Computed values

Compound & Method & Remark & Result \\
\hline
Si3Ge (110) [diamond structure (100)]/palladium disulfide (001) interface & r2SCAN+rVV10 & - & work of separation 1.54 J/m²; shortest distance across 2.17 Å; interface dipole -0.54 eV \\
platinum (001)/Al2SiO5 (001) (andalusite type) interface & r2SCAN+rVV10 & this method failed a lab check: a work of adhesion's change between two substrates & work of separation 1.03 J/m²; work of adhesion (at most twice the metal's surface energy) 1.03 J/m²; contact angle 126 degrees \\
diiridium phosphide (100)/platinum (100) interface & r2SCAN+rVV10 & - & work of separation 5.61 J/m²; shortest distance across 2.75 Å; contact potential -0.687 eV \\
I4/mmm CsAuCl3(112) on Ia-3 Gd2O3(110) & r2SCAN+rVV10 & - & work of separation 0.407 J/m²; shortest distance across 2.65 Å; interface dipole 0.938 eV \\